First-principles data

We ran r2SCAN on orthorhombic NiPd6Cu2 (Fmmm) and found that its free-carrier plasma frequency is 5.85 eV, its Fermi velocity vF (rms) is 5.65 ×10⁵ m/s, its bulk resistivity × electron mean free path is 9.67 ×10⁻¹⁶ Ω m², its ωp,min is 5.39 eV, its maximum Drude plasma frequency is 6.15 eV and its ρ × λ (best axis) is 8.73 ×10⁻¹⁶ Ω m². When tetragonal WMo3 (P4/mmm) is calculated with r2SCAN, the free-carrier plasma frequency is 7.41 eV, the Fermi velocity vF (rms) is 7.99 ×10⁵ m/s, the bulk resistivity × electron mean free path is 7.62 ×10⁻¹⁶ Ω m², the ωp,min is 7.29 eV, the maximum Drude plasma frequency is 7.47 eV and the ρ × λ (best axis) is 7.59 ×10⁻¹⁶ Ω m². When Sr3MgO (Pm-3m) is calculated with r²SCAN+rVV10, the free-carrier plasma frequency is 3.05 eV, the Fermi velocity vF (rms) is 3.81 ×10⁵ m/s, the bulk resistivity × electron mean free path is 22.8 ×10⁻¹⁶ Ω m² and the degree of transport spin polarisation is -2 %. When Sr2Pd3AuGa4 (P-4m2) is calculated with r2SCAN, the free-carrier plasma frequency is 4.81 eV, the Fermi velocity vF (rms) is 6.15 ×10⁵ m/s, the bulk resistivity × electron mean free path is 13.7 ×10⁻¹⁶ Ω m², the ωp,min is 3.79 eV, the maximum Drude plasma frequency is 5.24 eV and the ρ × λ (best axis) is 11.2 ×10⁻¹⁶ Ω m². We ran r²SCAN+U on orthorhombic La2FeO5 (Pnma) and found that its free-carrier plasma frequency is 0.44 eV, its Fermi velocity vF (rms) is 1.15 ×10⁵ m/s, its bulk resistivity × electron mean free path is 347 ×10⁻¹⁶ Ω m², its ωp,min is 0.16 eV, its maximum Drude plasma frequency is 0.61 eV and its ρ × λ (best axis) is 215 ×10⁻¹⁶ Ω m². We ran r2SCAN on monoclinic Ca2Ru2CAs2 (C2/m) and found that its free-carrier plasma frequency is 3.51 eV, its Fermi velocity vF (rms) is 4.25 ×10⁵ m/s, its bulk resistivity × electron mean free path is 18.9 ×10⁻¹⁶ Ω m², its ωp,min is 1.99 eV, its maximum Drude plasma frequency is 4.49 eV and its ρ × λ (best axis) is 12.8 ×10⁻¹⁶ Ω m². We ran r²SCAN+rVV10 on orthorhombic Ba2InO (Cmcm) and found that its free-carrier plasma frequency is 2.52 eV, its Fermi velocity vF (rms) is 4.69 ×10⁵ m/s, its bulk resistivity × electron mean free path is 41.4 ×10⁻¹⁶ Ω m², its ωp,min is 0.85 eV, its maximum Drude plasma frequency is 4.01 eV and its ρ × λ (best axis) is 17.9 ×10⁻¹⁶ Ω m². We ran r2SCAN on cubic YFe5 (F-43m) and found that its free-carrier plasma frequency is 3.30 eV, its Fermi velocity vF (rms) is 2.11 ×10⁵ m/s, its bulk resistivity × electron mean free path is 14.6 ×10⁻¹⁶ Ω m² and its degree of transport spin polarisation is 40 %.